## YCu2 (Imma)
r²SCAN results
total spin moment: 0.00 μB per formula unit

## ScMgRuB6 (Pbam)
r²SCAN+rVV10 results
total spin moment: 0.00 μB per formula unit

## CMn2 (P-3m1, no. 164)
r²SCAN+SOC results
total spin moment: 5.11 μB per formula unit

## C40 NbSi2 (P6222, no. 180)
r²SCAN+rVV10 results
total spin moment: 0.00 μB per formula unit

## BaFeOSI (C2/m)
r²SCAN results
total spin moment: 0.00 μB per formula unit

## SnPbTe2 (P4/mmm, no. 123)
r²SCAN+rVV10 results
total spin moment: 0.00 μB per formula unit

## Zn3Ni2Sc3 (P-62m, no. 189)
r²SCAN results
total spin moment: 0.00 μB per formula unit

## GaMn3N (Pm-3m, no. 221)
GGA-PBE results
total spin moment: 2.79 μB per formula unit

## AlFeLa2O6 (I4/m, no. 87)
DFT-LDA results
remark: another spin order may be lower
total spin moment: 4.67 μB per formula unit

## HgTe (F-43m, no. 216)
HSE06+D3 results
total spin moment: 0.00 μB per formula unit

## CuC12As4N12F31 (P1)
HSE06+D3 results
total spin moment: 0.00 μB per formula unit

## GeIr2O6 (P21/c, no. 14)
r²SCAN results
total spin moment: 0.00 μB per formula unit

## Ga3InTi2Dy (Fmm2, no. 42)
GGA-PBEsol results
remark: another spin order may be lower
total spin moment: 4.60 μB per formula unit

## Ni3Mn (P4/mmm, no. 123)
r²SCAN results
remark: not the ground state
total spin moment: 5.68 μB per formula unit

## AlCuSiSe4 (I-4, no. 82)
HSE results
total spin moment: 0.00 μB per formula unit

## Zr2CO (I41/amd, no. 141)
r²SCAN results
total spin moment: 0.00 μB per formula unit

## CdYTe (P4/nmm, no. 129)
r²SCAN results
total spin moment: 0.00 μB per formula unit

## Cr2In2Tl2O7 (P-3m1, no. 164)
PBE+U results
remark: another spin order may be lower
total spin moment: 2.56 μB per formula unit

## Sn2NaAs2 (R-3m, no. 166)
r²SCAN+rVV10 results
total spin moment: 0.00 μB per formula unit

## CuGeAs2 (I-42d, no. 122)
r²SCAN results
total spin moment: 0.00 μB per formula unit

## Ni8Pt2FeMn (C2/m, no. 12)
r²SCAN+SOC results
remark: another spin order may be lower
total spin moment: 13.45 μB per formula unit

## Co4Sr3Ge4 (I-43m, no. 217)
r²SCAN results
total spin moment: 0.00 μB per formula unit

## NiCsCl3 (P63/mmc, no. 194)
GGA-PBEsol results
remark: other calculations of this phase find no net moment
total spin moment: 2.0 μB per formula unit

## LiNaB2O4 (P21, no. 4)
r²SCAN results
total spin moment: 0.00 μB per formula unit